{"compound": "BaCuTe₂", "space_group": "I4̄m2, no. 119", "method": "r2SCAN+rVV10", "cell volume [Å³]": 238.9, "number of formula units Z": 2}
{"compound": "NbMoV₂C₂", "space_group": "P4mm, no. 99", "method": "r2SCAN", "volume of the conventional unit cell [Å³]": 70.95, "number of atoms in the cell": 6, "volume per atom [Å³]": 11.83}
{"compound": "IrSF", "space_group": "P3m1, no. 156", "method": "r2SCAN+rVV10", "cell volume [Å³]": 45.66, "number of formula units Z": 1}
{"compound": "Li₃VSe₂Te₂", "space_group": "Cmm2, no. 35", "method": "PBEsol", "unit cell volume (16 atoms) [Å³]": 491.3}
{"compound": "CSi₅", "space_group": "Amm2, no. 38", "method": "PET-MAD-S 1.6 (machine-learned potential)", "conventional cell volume [Å³]": 399.1, "number of formula units Z": 4}
{"compound": "Pt3Cu2", "space_group": "R-3m", "method": "PET-OMat-S (machine-learned potential)", "unit-cell volume (hexagonal axes, 15 atoms) [Å³]": 214.0}
{"compound": "Sb2S3", "space_group": "C2/m", "method": "r2SCAN+rVV10", "unit cell volume [Å³]": 578.0, "number of atoms in the cell": 20, "volume per atom [Å³]": 28.90}
{"compound": "Mo2S3Se", "space_group": "P3m1", "method": "optB88-vdW", "unit-cell volume (6 atoms) [Å³]": 113.8}
{"compound": "Cu2HgSnSe2S2", "space_group": "Fmm2", "method": "r2SCAN", "volume of the conventional unit cell (Z = 4) [Å³]": 734.4, "volume per atom [Å³]": 22.95}
{"compound": "B2 CsBr", "method": "PBEsol", "volume of the unit cell [Å³]": 75.93, "number of atoms in the cell": 2}
{"compound": "Hf₃TaN", "space_group": "Pm3̄m, no. 221", "method": "LDA", "volume of the unit cell [Å³]": 83.31, "number of formula units Z": 1}
{"compound": "HfTi₂C₂", "space_group": "P3m1, no. 156", "method": "PBEsol", "cell volume V (10 atoms) [Å³]": 130.8, "volume per atom [Å³]": 13.08}
{"compound": "Hg₂SnGeP₄", "space_group": "I4̄, no. 82", "method": "HSE06", "cell volume V [Å³]": 381.3, "number of formula units Z": 2}
{"compound": "cooperite (PtS)", "method": "r2SCAN", "unit cell volume (Z = 2) [Å³]": 74.70, "volume per atom [Å³]": 18.67}
{"compound": "Cs2SeBr6", "space_group": "Fm-3m", "method": "PET-OMat-S (machine-learned potential)", "cell volume [Å³]": 1392, "number of formula units Z": 4}
{"compound": "Sr₃HfSnO₇", "space_group": "I4mm, no. 107", "method": "CHGNet 0.3.0 (machine-learned potential)", "conventional cell volume [Å³]": 356.7, "number of formula units Z": 2}